First-principles data

MACE-MPA-0 (machine-learned potential) gives rock-salt GeSe in Fm-3m, no. 225 a unit cell volume of 181.5 Å³ and a number of atoms in the cell of 8.

HSE06+D3(BJ) gives HfTe in P4/nmm (remark: doubtful: it relaxed to a cell whose proportions differ from the given one's by over 8%) a unit cell volume of 88.52 Å³ and a number of atoms in the cell of 4.

r2SCAN+rVV10 predicts that IrHCl₆ in C2/m, no. 12 has a unit cell volume of 344.6 Å³ and a number of atoms in the cell of 16.

SevenNet-0+D3(BJ) (machine-learned potential) gives Ge<sub>2</sub>O<sub>3</sub>H<sub>2</sub> in R-3, no. 148 a unit cell volume (hexagonal axes) of 1119 Å³ and a number of atoms in the cell of 84.

r²SCAN predicts that YZr4AlC4 in R3m has a unit cell volume (hexagonal axes) of 465.3 Å³ and a number of formula units Z of 3.

PET-OMat-S (machine-learned potential) predicts that AuLi<sub>2</sub>AsS<sub>4</sub> in P-42m, no. 111 has a unit cell volume of 170.7 Å³ and a number of atoms in the cell of 8.

r2SCAN+rVV10 predicts that SnSSe in P-3m1, no. 164 has a unit cell volume of 148.2 Å³ and a number of formula units Z of 2.

r²SCAN predicts that Rb<sub>2</sub>K<sub>2</sub>Ge<sub>9</sub> in I4mm, no. 107 has a unit cell volume (26 atoms) of 831.0 Å³.